First-principles data

ScC$_{3}$O$_{6}$H$_{3}$ (space group R3m, #160), at the lattice parameters of YC$_{3}$O$_{6}$H$_{3}$ by HSE06+BSE → binding energy of the lowest direct exciton 1.479 eV, energy of the lowest bright exciton 4.036 eV, refractive index at 589 nm with excitons 1.909
HfSiO4 (space group I41/amd), +1% biaxial strain in the (100) plane by HSE06+BSE → binding energy of the lowest direct exciton 1.008 eV, energy of the lowest bright exciton 6.450 eV, refractive index at 589 nm with excitons 2.025
Ba$_{2}$SrSeO$_{6}$ (space group R$\bar{3}$, #148), at the lattice parameters of Ba$_{2}$SrTeO$_{6}$ by HSE06+BSE → binding energy of the lowest direct exciton 1.131 eV, refractive index at 589 nm with excitons 2.030
C$_{10}$HgMn$_{2}$O$_{10}$ (space group P$\bar{1}$, #2) by HSE06+BSE → binding energy of the lowest direct exciton 1.134 eV, energy of the lowest bright exciton 3.025 eV, refractive index at 589 nm with excitons 2.237
gallium antimonate (GaSbO$_{4}$) (space group F$\bar{4}$3m, #216) by HSE06+BSE → binding energy of the lowest direct exciton 1.407 eV
KLi$_{2}$SeCl (space group I4mm, #107) by HSE06+BSE → binding energy of the lowest direct exciton 0.699 eV, energy of the lowest bright exciton 3.134 eV, refractive index at 589 nm with excitons 2.028
boron monoselenide (BSe) (space group R3m, #160), two-dimensional (2D) nanosheet, 1 monolayer by HSE06+BSE → binding energy of the lowest direct exciton 0.833 eV, energy of the lowest bright exciton 3.251 eV
YSeO$_{3}$F (space group P2$_{1}$/m, #11), under uniaxial strain of -1.5% in the [100] direction by G0W0+BSE → binding energy of the lowest direct exciton 1.603 eV, energy of the lowest bright exciton 5.176 eV, refractive index at 589 nm with excitons 1.758
AlSCl (space group P$\bar{1}$, #2) by HSE06+BSE → binding energy of the lowest direct exciton 0.880 eV, energy of the lowest bright exciton 4.545 eV, refractive index at 589 nm with excitons 2.008
CsK2AsO4 (space group I-42m), -0.5% uniaxial strain along [110] by HSE06+BSE → binding energy of the lowest direct exciton 1.199 eV, refractive index at 589 nm with excitons 1.725
boron tribromide (BBr$_{3}$) (space group P6$_{3}$/m, #176), at 4 GPa by HSE06+BSE → binding energy of the lowest direct exciton 1.507 eV, refractive index at 589 nm with excitons 2.118
ScBr$_{2}$Cl (space group C2/m, #12) by HSE06+BSE → binding energy of the lowest direct exciton 1.139 eV, energy of the lowest bright exciton 3.328 eV, refractive index at 589 nm with excitons 2.110
AgIn2AlF6 (space group Fm-3m) by HSE06+BSE → binding energy of the lowest direct exciton 1.293 eV, energy of the lowest bright exciton 3.473 eV, refractive index at 589 nm with excitons 2.120
Gd$_{2}$CN$_{2}$O$_{2}$ (space group P$\bar{3}$m1, #164), at the lattice parameters of Ho$_{2}$CN$_{2}$O$_{2}$ by HSE06+BSE (remark: doubtful) → binding energy of the lowest direct exciton 0.657 eV, refractive index at 589 nm with excitons 2.073
Na$_{2}$LiInBr$_{2}$Cl$_{4}$ (space group P1, #1) by HSE06+BSE → binding energy of the lowest direct exciton 1.479 eV, energy of the lowest bright exciton 3.458 eV, refractive index at 589 nm with excitons 1.898
HfTiGe2O8 (space group I-4), +1.6% biaxial strain in the (001) plane by HSE06+BSE → binding energy of the lowest direct exciton 0.802 eV, energy of the lowest bright exciton 3.329 eV, reflectance at 589 nm 15.66 %, refractive index at 589 nm 2.310